Computed values

α-dicalcium diphosphate, evaluated at temperature T = 300 K by r2SCAN -> cubic anharmonic force as a percentage of the harmonic force at classical thermal displacements 13, 4ph percentage of the scattering rate of heat-carrying modes 18, percent of lattice heat conduction due to interband phonon tunneling 45
PrBi2O4Br in P4/mmm, at 600 K by r2SCAN -> cubic anharmonic force as a percentage of the harmonic force at classical thermal displacements 22, 4ph percentage of the scattering rate of heat-carrying modes 20, percent of lattice heat conduction due to interband phonon tunneling 11
SrMoSbO6 in P-31c, at 600 K by r²SCAN+U -> cubic anharmonic force as a percentage of the harmonic force at classical thermal displacements 21, 4ph percentage of the scattering rate of heat-carrying modes 9, percent of lattice heat conduction due to interband phonon tunneling 29
magnesium gallium sulfide (MgGa$_{2}$S$_{4}$) in R$\bar{3}$m, evaluated at temperature T = 300 K by r²SCAN+rVV10 -> cubic anharmonic force as a percentage of the harmonic force at classical thermal displacements 17, 4ph percentage of the scattering rate of heat-carrying modes 8, percent of lattice heat conduction due to interband phonon tunneling 1